DFT (PBEsol) gives ilmenite-type ZnSnO3 in R-3 a cell volume (hexagonal axes, Z = 6) of 342.8 Å³ and a volume per atom of 11.43 Å³. DFT (PBEsol) gives CSi5 in P3m1 a cell volume (6 atoms) of 99.44 Å³. r2SCAN+rVV10 gives Li2Ca3Zn2As4 in P-3m1 a cell volume (11 atoms) of 225.1 Å³. DFT (PBE) predicts that ordered Zr0.5Ti0.5C in Pmmn has a cell volume (8 atoms) of 93.42 Å³.